Simulation summary

r²SCAN+rVV10 predicts that Ti$_{3}$SnO$_{8}$ (space group Immm, no. 71) has a mass per unit volume of 5.02 g cm⁻³, an energy relative to competing phases of 33 meV/atom and a cohesive energy (E$_{coh}$) of 6.41 eV per atom.
LDA gives NiCu$_{3}$ (space group P4/mmm, no. 123) (remark: doubtful: it includes the strain energy of another functional's geometry) a ΔH$_{f}$ of 0.02 eV per atom.
r²SCAN gives SrPd6Pt6 (space group Immm) a strontium 4d density of states at the Fermi energy per eV per strontium atom of 0.15, a palladium 4d density of states at the Fermi energy per eV per palladium atom of 1.08 and a platinum 5d density of states at the Fermi energy per eV per platinum atom of 1.21.
r²SCANh predicts that Be$_{15}$CdSi$_{16}$As$_{32}$ (space group I$\bar{4}$, no. 82) has a calculated energy gap of 1.75 eV.
r²SCAN+rVV10 predicts that non-crystalline aluminum hafnium oxide (Hf/(Al+Hf) = 0.46) (remark: a learned potential made the glass) has a mass density ρ$_{m}$ of 6.616 g cm⁻³, an E-modulus of 156.749 GPa, an average cation coordination of 5.541, an avg. bond length of 1.976 Å and an E$_{form}$ of -3.469 eV per atom.
r²SCAN with HSE06 band edges gives F on O's site in Mg2TiO4 (space group P4122) (site 8d at 0.03 0.26 0.75, in the growth that favours it most) (remark: further charges may be stable) a defect formation energy at the valence band maximum (q = +1) of -3.77 eV and a defect formation energy at the valence band maximum (q = 0) of 0.15 eV.
r²SCAN gives YCoAl$_{4}$ (space group Pmma, no. 51) a 400–700 nm absorption cross section per volume of a sphere in water in the small-particle limit of 11 μm²/μm³ and a 700–1350 nm absorption cross section per volume of a sphere in water in the small-particle limit of 2.8 μm²/μm³.
r²SCAN predicts that Be$_{2}$SnGeAs$_{4}$ (space group I$\bar{4}$, no. 82) has a largest ω$_{LO}$ among the polar modes of 546 cm^-1.
HSE06+D3 gives Na$_{2}$Ti$_{6}$O$_{13}$ (space group C2/m, no. 12) an a-axis lattice constant of 14.884 Å, a unit-cell edge length b of 3.698 Å, a c lattice constant of 9.107 Å and a unit cell parameter beta of 98.77 deg.
HSE predicts that FrF$_{2}$ (space group I4/mmm, no. 139) has a calculated direct gap E$_{g}$^dir of 4.24 eV and a calculated band gap with SOC of 4.13 eV.
r²SCAN predicts that the (110) surface of LaAu (space group Cmcm) (ending in Au over La) has a surface formation energy of 0.97 J/m².
r²SCAN+SOC gives LiLuCl$_{4}$ (space group P2/c, no. 13) a valence-band spin splitting of 0.00 meV, a spin-splitting parameter α of the valence band of 0.00 eV Å, a CB spin splitting of 0.00 meV and a spin-splitting parameter α of the conduction band of 0.00 eV Å.
r²SCAN+rVV10 predicts that C$_{7}$H$_{11}$NO$_{5}$ (space group P$\bar{1}$, no. 2) has an elastic stiffness C45 of 1.6 GPa, an elastic stiffness C46 of -0.2 GPa and an elastic stiffness C56 of 0.1 GPa.
r²SCAN+U+rVV10 gives AgMo$_{6}$Br$_{13}$ (space group P$\bar{1}$, no. 2) an avg. Bader vol. (Ag) of 22.6 Å3, an avg. Bader vol. (Mo) of 13.9 Å3 and an avg. Bader vol. (Br) of 32.8 Å3.
HSE gives Li at the Cd position ($\mathrm{Li_{Cd}}$) in ordered Cd$_{0.75}$Zn$_{0.25}$Se (space group P$\bar{4}$3m, no. 215) (remark: further charges may be stable) a (+/0) charge transition level above the VBM of 0.02 eV, a (+/0) charge transition level below the CBM of 1.68 eV, a (0/-) charge transition level above the VBM of 0.11 eV and a (0/-) charge transition level below the CBM of 1.59 eV.
r²SCAN gives ScNiSi3 (space group Cmmm) an Eliashberg coupling constant λ of 0.44, a relative contribution of the three lowest phonon branches to λ of 12 %, a critical temperature for superconductivity of 0.78 K, an anisotropic superconducting transition temperature of 1.3 K, a superconducting transition temperature from the McMillan formula of 0.86 K and a superconducting transition temperature from the Allen–Dynes formula of 0.87 K.